Within r²SCAN, orthorhombic Ir3Y3Zn (space group Cmcm) is found to have an unscreened plasma energy of the conduction electrons of 2.85 eV, a smallest principal value of unscreened ħω_p of 2.33 eV, a lowest plasmon energy of 12.68 eV, a localised surface plasmon Q factor (−ε1/ε2) for 633 nm light of 0.09, a fraction of incident sunlight absorbed by an opaque specimen of 44 % and a luminous transmittance T_lum for a 10 nm thin film of 27 %.
tetragonal Ag3Ba2PdSn4 (space group P-4m2) was studied in r²SCAN, where its dNN(Ag–Sn) equals 2.74 Å, its dNN(Pd–Sn) equals 2.74 Å and its dNN(Ba–Pd) equals 3.66 Å.